According to r2SCAN, non-crystalline 51.5SnO2·17In2O3·19.9ZnO·11.7WO3 (remark: a learned potential made the glass) has an ε(0) of 15.869.